Simulation summary

formula & space group & functional & interband onset energy (interband ε₂ = 1, best-conducting or average polarisation) [eV] & lowest plasmon energy ħω_p (highest-conductivity or averaged polarization) [eV] \\
\hline
Ba$_{5}$Bi$_{6}$O$_{18}$ & P1, triclinic & r²SCAN, for the best-conducting or the mean polarisation & 0.91 & 1.19 \\